Computed values

Within LDA, Ge3 Ni1 Sr1 [I4mm, #107] is found to have a unit cell volume (Z = 2) of 180.5 Å³.
Within LDA, Mg4Al [I4/m] is found to have a unit cell volume (Z = 2) of 203.9 Å³.
Within LDA, Ge1 N2 O1 Ti1 [Cc, #9] is found to have a unit cell volume (20 atoms) of 297.8 Å³.
Within rev-vdW-DF2, Pt2 Se6 V1 [P-3m1, #164] is found to have a unit cell volume of 187.4 Å³ and a number of atoms in the cell of 9.
Within PET-OMat-S+D3(BJ) (machine-learned potential), Ba2 Ni3 O8 [C2/m, #12] is found to have a unit cell volume (Z = 2) of 350.1 Å³ and a volume per atom of 13.46 Å³.
Within r2SCAN, yttrium sulfide fluoride (YSF) [C2/m, #12] is found to have a unit cell volume of 233.0 Å³ and a number of atoms in the cell of 12.
chalcopyrite silver indium telluride was studied in r2SCAN, where its unit cell volume (16 atoms) equals 545.8 Å³.
Within rVV10, Sb2 Se2 Te1 [R3m, #160] is found to have a unit cell volume (hexagonal axes, Z = 3) of 451.4 Å³.
Within revPBE, Cd2 Se1 Te1 [P3m1, #156] is found to have a unit cell volume of 134.8 Å³ and a number of atoms in the cell of 4.
Al1 Be1 U1 [C2/m, #12] was studied in r2SCAN, where its unit cell volume (Z = 4) equals 197.8 Å³ and its volume per atom equals 16.48 Å³.
B19 Fe10 Mn10 [P1, #1] was studied in r2SCAN, where its unit cell volume equals 328.4 Å³, its number of atoms in the cell equals 39 and its volume per atom equals 8.420 Å³.
Ag1 Cu1 S4 Sn1 Zn1 [I-4, #82] was studied in HSE06, where its unit cell volume (Z = 2) equals 346.9 Å³.
Within PBE+D2, delta-molybdenum mononitride [P6_3mc, #186] is found to have a unit cell volume (16 atoms) of 157.8 Å³.
F6 Ir1 Na1 [R-3m, #166] was studied in r2SCAN, where its unit cell volume (hexagonal axes) equals 317.3 Å³ and its number of formula units Z equals 3.
Ag2 Ba1 Mn1 Se4 [I222, #23] was studied in r2SCAN, where its unit cell volume equals 414.3 Å³ and its number of atoms in the cell equals 16.
Within r2SCAN, Ca2RuZnO6 [I4/m] is found to have a unit cell volume of 227.7 Å³ and a number of formula units Z of 2.
Zn2Sn2Se3Te3 [Cm] was studied in PBE+D3(BJ), where its unit cell volume equals 558.8 Å³ and its number of atoms in the cell equals 20.
Within r2SCAN+rVV10, rutile stannic oxide is found to have a unit cell volume of 72.00 Å³, a number of atoms in the cell of 6 and a volume per atom of 12.00 Å³.
As2 Cs1 O8 Ta1 [C2/m, #12] was studied in r2SCAN, where its unit cell volume (24 atoms) equals 431.0 Å³.
Hg2AsI [R3m] was studied in r2SCAN+D4, where its unit cell volume (hexagonal axes) equals 406.9 Å³, its number of atoms in the cell equals 12 and its volume per atom equals 33.91 Å³.
Hg4 Mg2 Pb1 Te7 [R3m, #160] was studied in PBEsol, where its unit cell volume (hexagonal axes, 42 atoms) equals 1501 Å³.
Hg8SeTe7 [P3m1] was studied in r2SCAN+rVV10, where its unit cell volume equals 544.9 Å³ and its number of formula units Z equals 1.
La4 O13 Si3 Sr1 [P-3, #147] was studied in r2SCAN, where its unit cell volume (42 atoms) equals 591.8 Å³.
titanium monosilicide (TiSi) [Cmmm, #65] was studied in PET-MAD-S 1.6 (machine-learned potential), where its unit cell volume (Z = 2) equals 58.08 Å³.
Within Stillinger-Weber (force field), Cd6 S3 Se1 Te2 [P3m1, #156] is found to have a unit cell volume of 337.2 Å³ and a number of atoms in the cell of 12.
Within r2SCAN+D4, Hg2O(NO3) [P21/c] is found to have a unit cell volume of 419.2 Å³, a number of atoms in the cell of 28 and a volume per atom of 14.97 Å³.
Ce1 Ni1 [Cmcm, #63] was studied in r2SCAN, where its unit cell volume equals 164.0 Å³, its number of atoms in the cell equals 8 and its volume per atom equals 20.50 Å³.
Within r2SCAN+U, Co2 Lu2 O7 [I4_1/a, #88] is found to have a unit cell volume of 458.9 Å³ and a number of atoms in the cell of 44.
rock-salt hafnium mononitride [Fm-3m, #225] was studied in HSE06, where its unit cell volume (8 atoms) equals 92.39 Å³.
Within HSE12s, manganese copper nitride (Mn3CuN) [P-4m2, #115] is found to have a unit cell volume (5 atoms) of 70.08 Å³.
Within HSE06, Co6 Ga1 Ge4 Zn1 [P6/mmm, #191] (remark: doubtful) is found to have a unit cell volume (Z = 1) of 165.1 Å³ and a volume per atom of 13.76 Å³.
In8 Ni1 Sc2 [P4/mmm, #123] was studied in MACE-MPA-0 (machine-learned potential), where its unit cell volume equals 246.7 Å³ and its number of formula units Z equals 1.